First-principles data

r²SCAN predicts that Ba₂CuSn₃(1 1 1) surface [Fmmm] (remark: on (111), next to Ba, Cu and Sn) has an E_ads(dissociated H₂, adjacent fragments, r2SCAN) of -0.64 eV.